Computed values

With DFT (r2SCAN), we obtain for NiMg$_{2}$Cs$_{3}$F$_{9}$ (#194) (remark: another spin order may be lower) a magnetic moment of 2.00 μB/formula unit.